{"compound": "CoIr3Pt4Si4", "space_group": "I-42m, no. 121", "method": "DFT-PBEsol", "volume of the unit cell (24 atoms) [Å³]": 339.8, "volume per atom [Å³]": 14.16}
{"compound": "SnP3", "space_group": "R-3m", "method": "DFT-PBEsol", "volume of the unit cell (hexagonal axes, 24 atoms) [Å³]": 485.2}
{"compound": "SrZnC2O6", "space_group": "R-3", "method": "WC", "volume of the unit cell (hexagonal axes, Z = 3) [Å³]": 345.2}
{"compound": "HfNb3O6", "space_group": "R-3, no. 148", "method": "DFT (LDA)", "volume of the unit cell (hexagonal axes) [Å³]": 818.5, "number of formula units Z": 6}
{"compound": "IrRhSn2Ta2", "space_group": "Pmma, no. 51", "method": "DFT-r2SCAN", "volume of the unit cell [Å³]": 206.9, "number of formula units Z": 2}
{"compound": "Ag4Pt4Sc", "space_group": "I4/mmm, no. 139", "method": "DFT-PBE", "volume of the unit cell (Z = 2) [Å³]": 302.9}
{"compound": "B2N7Sc4Y", "space_group": "Cm, no. 8", "method": "PET-OMat-S (machine-learned potential)", "volume of the unit cell (28 atoms) [Å³]": 337.4, "volume per atom [Å³]": 12.05}
{"compound": "AsIn4P3", "space_group": "I-42m, no. 121", "method": "GFN1-xTB (tight binding)", "volume of the unit cell (16 atoms) [Å³]": 430.6}